Crystal; Symmetry; Method; Result
NaSr3Be3(BO3)3F4; R3m; r²SCAN + spin-orbit coupling; "valence-band spin splitting 0.00 meV; spin-splitting energy ΔE (CB) 0.00 meV"
H4 K1 Na1 Zn1; P21/m, no. 11; r²SCAN + spin-orbit coupling; "valence-band spin splitting 0.00 meV; linear spin-splitting coefficient for holes 0.00 eV Å; spin-splitting energy ΔE (CB) 0.00 meV; conduction-band spin-splitting constant α 0.00 eV Å"